DFT results

r2SCAN+rVV10 with HSE06 band edges run on GeS7Sb4 (space group P21/m), H in an interstitial position, at the defect's most favorable μ limit finished: formation energy with Fermi level at valence band top (charge +1) = 0.21 eV, formation energy with Fermi level at valence band top (charge -1) = 2.33 eV
r2SCAN with HSE06 band edges run on Bi3O7Sb (space group P-1), Si at the Sb position, Wyckoff site 1b, x = 0, y = 0, z = 0.5, growth conditions minimizing the defect formation energy (remark: further charges may be stable) finished: formation energy with Fermi level at valence band top (charge +1) = 2.39 eV, formation energy with Fermi level at valence band top (charge 0) = 3.01 eV, formation energy with Fermi level at valence band top (charge -1) = 3.66 eV
r2SCAN+rVV10 with HSE06 band edges run on Bi2Se3 (space group C2/m), Bi vacancy, site 4i at 0.02 0 0.29, in the growth that favours it most finished: formation energy with Fermi level at valence band top (charge +3) = -0.06 eV, formation energy with Fermi level at valence band top (charge +2) = 0.51 eV, formation energy with Fermi level at valence band top (charge +1) = 0.49 eV, formation energy with Fermi level at valence band top (charge -1) = 1.92 eV, formation energy with Fermi level at valence band top (charge -3) = 2.87 eV
r2SCAN+rVV10 with HSE06 band edges run on S3SbY (space group P21/m), Sb-on-Y antisite defect, at the defect's most favorable μ limit (remark: further charges may be stable) finished: formation energy with Fermi level at valence band top (charge 0) = 0.16 eV
r2SCAN with HSE06 band edges run on B9MgN (space group R-3m), C at the N position, at the defect's most favorable μ limit finished: formation energy with Fermi level at valence band top (charge +1) = -0.07 eV, formation energy with Fermi level at valence band top (charge 0) = 0.25 eV, formation energy with Fermi level at valence band top (charge -1) = 1.89 eV
r2SCAN+rVV10 with HSE06 band edges run on barium silver tin selenide (BaAg2SnSe4) (space group I222), N at the Se position, at the defect's most favorable μ limit finished: formation energy with Fermi level at valence band top (charge 0) = 3.39 eV, formation energy with Fermi level at valence band top (charge -1) = 3.42 eV
r2SCAN with HSE06 band edges run on clinopyroxene O3SiZn (space group C2/c), H in an interstitial position, at the defect's most favorable μ limit finished: formation energy with Fermi level at valence band top (charge +1) = -2.07 eV, formation energy with Fermi level at valence band top (charge -1) = 6.64 eV
r2SCAN with HSE06 band edges run on Al2F2GeO4 (space group Pnma), Cr at the Al position, at the defect's most favorable μ limit (remark: further charges may be stable) finished: formation energy with Fermi level at valence band top (charge +3) = -0.72 eV, formation energy with Fermi level at valence band top (charge +2) = -1.64 eV, formation energy with Fermi level at valence band top (charge +1) = -1.48 eV, formation energy with Fermi level at valence band top (charge -1) = 6.52 eV
r2SCAN with HSE06 band edges run on As2MgO8Zn2 (space group P21/c), F at the O position, site 4e, (x, y, z) = (0.28, 0.64, 0.46), μ limit with the lowest defect E_form finished: formation energy with Fermi level at valence band top (charge +1) = -1.60 eV, formation energy with Fermi level at valence band top (charge 0) = 2.14 eV, formation energy with Fermi level at valence band top (charge -1) = 5.38 eV
r2SCAN+rVV10 with HSE06 band edges run on cesium sodium telluride (CsNaTe) (space group P4/nmm), Ba at the Cs position, at the defect's most favorable μ limit finished: formation energy with Fermi level at valence band top (charge +1) = -1.67 eV, formation energy with Fermi level at valence band top (charge 0) = 1.17 eV
r2SCAN with HSE06 band edges run on Ca2Al2Sn2O9 (space group Pbcn), Sn vacancy, in the growth that favours it most finished: formation energy with Fermi level at valence band top (charge +3) = 3.90 eV, formation energy with Fermi level at valence band top (charge +2) = 3.82 eV, formation energy with Fermi level at valence band top (charge +1) = 5.17 eV, formation energy with Fermi level at valence band top (charge 0) = 7.15 eV, formation energy with Fermi level at valence band top (charge -1) = 9.85 eV
r2SCAN with HSE06 band edges run on β-Li3PO4 (space group Pmn21), S on O's site, site 4b at 0.21 0.69 0.4, in the growth that favours it most finished: formation energy with Fermi level at valence band top (charge +2) = -0.43 eV, formation energy with Fermi level at valence band top (charge +1) = -0.40 eV, formation energy with Fermi level at valence band top (charge 0) = 0.99 eV, formation energy with Fermi level at valence band top (charge -1) = 9.03 eV, formation energy with Fermi level at valence band top (charge -2) = 16.34 eV
r2SCAN+rVV10 with HSE06 band edges run on gallium aluminum antimonide (GaAl2Sb3) (space group Cc), Mg at the Ga position, at the defect's most favorable μ limit finished: formation energy with Fermi level at valence band top (charge 0) = 0.95 eV, formation energy with Fermi level at valence band top (charge -1) = 0.98 eV
r2SCAN with HSE06 band edges run on rock-salt AlN, P at the N position, at the defect's most favorable μ limit finished: formation energy with Fermi level at valence band top (charge 0) = 5.63 eV, formation energy with Fermi level at valence band top (charge -1) = 11.74 eV, formation energy with Fermi level at valence band top (charge -2) = 18.17 eV
r2SCAN with HSE06 band edges run on beta-MoSi2, Mo vacancy, at the defect's most favorable μ limit finished: formation energy with Fermi level at valence band top (charge -4) = 2.71 eV
r2SCAN with HSE06 band edges run on MgCoBO4 (space group Pnma), N on O's site, site 4c at 0.42 0.25 0.25, in the growth that favours it most finished: formation energy with Fermi level at valence band top (charge +1) = 1.98 eV, formation energy with Fermi level at valence band top (charge 0) = 3.25 eV, formation energy with Fermi level at valence band top (charge -1) = 6.13 eV
r2SCAN with HSE06 band edges run on Sr2ScGaO5 (space group Ima2), interstitial H, in the growth that favours it most finished: formation energy with Fermi level at valence band top (charge +1) = -1.39 eV, formation energy with Fermi level at valence band top (charge -1) = 4.29 eV
r2SCAN with HSE06 band edges run on lanthanum zinc arsenide (LaZn3As3) (space group Pnma), Zn vacancy, Wyckoff position 4c at (0.43, 0.25, 0.96), growth conditions giving the defect its lowest formation energy finished: formation energy with Fermi level at valence band top (charge 0) = 1.09 eV, formation energy with Fermi level at valence band top (charge -1) = 1.09 eV, formation energy with Fermi level at valence band top (charge -2) = 1.12 eV
r2SCAN+rVV10 with HSE06 band edges run on olivine-type Ca2Se4Si, Si vacancy, at the defect's most favorable μ limit (remark: further charges may be stable) finished: formation energy with Fermi level at valence band top (charge +2) = 0.56 eV, formation energy with Fermi level at valence band top (charge +1) = 1.63 eV, formation energy with Fermi level at valence band top (charge 0) = 2.81 eV, formation energy with Fermi level at valence band top (charge -2) = 6.89 eV, formation energy with Fermi level at valence band top (charge -3) = 9.13 eV, formation energy with Fermi level at valence band top (charge -4) = 12.10 eV
r2SCAN with HSE06 band edges run on orthorhombic La2O5Ti, Er at the La position, Wyckoff position 4c at (0.1, 0.25, 0.22), growth conditions giving the defect its lowest formation energy (remark: further charges may be stable) finished: formation energy with Fermi level at valence band top (charge 0) = 0.40 eV
r2SCAN with HSE06 band edges run on CdCu4S8Sn2Zn (space group P-42m), Zn vacancy, at the defect's most favorable μ limit (remark: further charges may be stable) finished: formation energy with Fermi level at valence band top (charge 0) = 2.22 eV, formation energy with Fermi level at valence band top (charge -2) = 2.50 eV
r2SCAN with HSE06 band edges run on B1 NY, N vacancy, at the defect's most favorable μ limit (remark: further charges may be stable; Its formation energy is below zero at every Fermi level, so either the crystal takes up this defect in bulk, or a competing phase that would limit it isn't listed) finished: formation energy with Fermi level at valence band top (charge +2) = -2.83 eV
r2SCAN with HSE06 band edges run on pectolite (Ca2HNaO9Si3), Ho at the Ca position, most favourable growth environment for this defect, position 2i, (x, y, z) = (0.36, 0.42, 0.15) (remark: further charges may be stable) finished: formation energy with Fermi level at valence band top (charge +1) = -3.07 eV, formation energy with Fermi level at valence band top (charge -1) = 9.27 eV
r2SCAN with HSE06 band edges run on SSe3Zn4 (space group R3m), native Se interstitial, at the defect's most favorable μ limit finished: formation energy with Fermi level at valence band top (charge -1) = 5.03 eV
r2SCAN with HSE06 band edges run on double perovskite O6Sr2TaY, Y vacancy, at the defect's most favorable μ limit finished: formation energy with Fermi level at valence band top (charge +1) = 3.32 eV, formation energy with Fermi level at valence band top (charge 0) = 4.86 eV, formation energy with Fermi level at valence band top (charge -2) = 7.66 eV, formation energy with Fermi level at valence band top (charge -3) = 9.16 eV
r2SCAN+rVV10 with HSE06 band edges run on cinnabar-type HgTe, Pm at the Hg position, at the defect's most favorable μ limit (remark: further charges may be stable) finished: formation energy with Fermi level at valence band top (charge +1) = 0.56 eV, formation energy with Fermi level at valence band top (charge -1) = 2.33 eV
r2SCAN+rVV10 with HSE06 band edges run on double perovskite Cl6Cs2ErNa, Ba at the Cs position, at the defect's most favorable μ limit (remark: further charges may be stable) finished: formation energy with Fermi level at valence band top (charge +1) = -4.26 eV, formation energy with Fermi level at valence band top (charge 0) = 1.13 eV, formation energy with Fermi level at valence band top (charge -1) = 8.44 eV
r2SCAN with HSE06 band edges run on iridium vanadium oxide (IrV3O9) (space group C2/c), Ir-on-vanadium antisite defect, site 4e, (x, y, z) = (0, 0.47, 0.25), μ limit with the lowest defect E_form (remark: further charges may be stable) finished: formation energy with Fermi level at valence band top (charge 0) = 2.80 eV, formation energy with Fermi level at valence band top (charge -1) = 3.98 eV, formation energy with Fermi level at valence band top (charge -2) = 5.60 eV
r2SCAN with HSE06 band edges run on silver indium tungsten oxide (AgInW2O8) (space group P2/c), Tm at the Ag position, at the defect's most favorable μ limit (remark: further charges may be stable) finished: formation energy with Fermi level at valence band top (charge +2) = -2.81 eV, formation energy with Fermi level at valence band top (charge +1) = -0.30 eV
r2SCAN+rVV10 with HSE06 band edges run on mercury zinc telluride (Hg2ZnTe3) (space group Cc), Te vacancy, 4a (0.14, 0.08, 0.38), allowed μi giving the lowest defect ΔHf finished: formation energy with Fermi level at valence band top (charge +2) = 0.89 eV, formation energy with Fermi level at valence band top (charge 0) = 1.46 eV, formation energy with Fermi level at valence band top (charge -1) = 2.31 eV, formation energy with Fermi level at valence band top (charge -2) = 2.72 eV, formation energy with Fermi level at valence band top (charge -3) = 4.12 eV
r2SCAN with HSE06 band edges run on lithium magnesium osmium hydride (LiMg4Os2H13) (space group P63/mmc), Os-on-Mg antisite defect, position 4e, fractional coordinates 0, 0, 0.15, with the crystal's decomposition phases as atomic reservoirs (remark: further charges may be stable) finished: formation energy with Fermi level at valence band top (charge -2) = 10.76 eV, formation energy with Fermi level at valence band top (charge -3) = 14.61 eV, formation energy with Fermi level at valence band top (charge -4) = 18.34 eV
r2SCAN with HSE06 band edges run on AgAsO5Sn (space group C2/c), Si at the As position, at the chemical potentials of the host's decomposition phases (remark: further charges may be stable) finished: formation energy with Fermi level at valence band top (charge 0) = 1.15 eV, formation energy with Fermi level at valence band top (charge -1) = 2.29 eV